DFT results

According to DFT (PBEsol), PbBi₂SnO₆ (R3) has a unit cell volume (hexagonal axes) of 469.8 Å³ and a number of formula units Z of 3.
According to r2SCAN+rVV10, TlLaSn₂Cl₈ (P-1) has a unit cell volume of 374.4 Å³ and a number of formula units Z of 1.
According to DFT (PBEsol), TiMo₂C₂ (Cmc2₁) has a cell volume V (Z = 12) of 681.0 Å³.
At the DFT (PBEsol) level, MnRhCoGe (F-43m) shows a conventional cell volume of 199.9 Å³ and a number of atoms in the cell of 16.
At the rMS-RPBEl level, Nb5W3 (P4/mmm) shows a cell volume (8 atoms) of 135.6 Å³.
At the PET-OMat-S (machine-learned potential) level, Sc₃Zn (I4/mmm) shows a unit cell volume (Z = 2) of 172.6 Å³.
At the DFT (r2SCAN) level, KLiF2 (Pna21) shows a conventional cell volume (16 atoms) of 223.7 Å³.
According to DFT (r2SCAN), Al₃B (P-3) has a volume of the conventional unit cell (Z = 12) of 669.6 Å³.